crystal; symmetry; method; result
titanium dioxide (TiO₂); No. 227; CHGNet 0.3.0 (machine-learned potential); unit cell volume (24 atoms) 593.8 Å³
LiAuMoO4; I-4; SevenNet-0 (machine-learned potential); "unit cell volume (Z = 2) 233.4 Å³; volume per atom 16.67 Å³"